ScIr4Sn6 in I-42m | r²SCAN | sizes of spin moments (with spin-orbit coupling, Sc): 0.27 μB
Ba2GeAs2 in P21/c, monoclinic, hydrogen interstitial (H_i) | r²SCAN+rVV10 with HSE06 band edges | unpaired electrons (charge +1): 0.00 | unpaired electrons (charge 0): 1 | unpaired electrons (charge -1): 0.00